Calculated properties

DFT (r2SCAN) predicts that cubic FeGaIrTa (F4̄3m, cubic) has an ε″ (interband, 0.5 eV) of 41, an ε″ (interband, 0.75 eV) of 32, an ε″ (interband, 1 eV) of 21, an ε″ (interband, 1.25 eV) of 19, an ε″ (interband, 1.5 eV) of 18 and an ε″ (interband, 2 eV) of 18.

DFT-PBEsol gives tetragonal Mo₅NbW₄ (P4/mmm, tetragonal) a calculated bandgap energy of 0.0 eV.